DFT results

Compound  Space group  Theory  Absorption cross section per unit volume of a small sphere in water from 400 to 700 nm [μm²/μm³]  Absorption cross section per unit volume of a small sphere in water from 700 to 1350 nm [μm²/μm³]
TiIrZn2  Pmmn  r2SCAN  12  3.4
Zr2TiV  Fm-3m  r2SCAN  13  5.8
LaNiIrSn2  P4/nmm  r2SCAN  17  6.4
Pd2Pt2Sn  C2/m  r2SCAN  19  4.9
La2CoCuZn  P2_1/m  r2SCAN  16  4.5
ZnAs4  P2_1/c  r2SCAN  6.7  1.6
SrGa4  I4/mmm  r2SCAN  10  4.6
MgFe5  F-43m  r2SCAN  16  5.7
Sc3In3TiSe8  R-3m  r2SCAN+rVV10  7.9  3.2
Zr2VNi9  P4/mmm  r2SCAN  7.8  2.0
Cu6MgO8  Fm-3m  r2SCAN  18  9.8
LaMg2Ag2  I4/mmm  r2SCAN  27  4.8
YScPt2  P2_1/m  r2SCAN  23  5.7
LaPd2Al2  I4/mmm  r2SCAN  29  4.0
BaPd2Cu3  P6/mmm  r2SCAN  19  6.8
Y2FeZn  P4/mmm  r2SCAN  18  9.3